[r2SCAN] Ni3BaSi2 (#12): real part of the dielectric function at 633 nm = -4.9, ε2 at 633 nm = 12
[PET-OMat-S (machine-learned potential)] Y2Mn3CoGe4 (P-4m2) (remark: without LO-TO splitting): top zone-centre optical mode = 284 cm^-1
[HSE06 with spin–orbit coupling] HfZrGe2O8 (I-4m2), electrons: maximum S²σ/τ at room temperature for abs(S) ≥ 100 μV/K = 3.0 ×10¹⁰ W/(m K² s), maximum S²σ/τ at 600 K for abs(S) ≥ 100 μV/K = 8.3 ×10¹⁰ W/(m K² s)
[r2SCAN+U] PuCoNaCl6 (#163): centre of gravity of the occupied Cl 3p states with respect to the top of the valence band = -2.81 eV